Calculated properties

the Wannier-Mott model (on r2SCAN's masses and permittivity) gives orthorhombic BaSi2 (remark: by the Wannier-Mott model) a calculated excitonic binding energy entering the optical bandgap of 0.05 eV.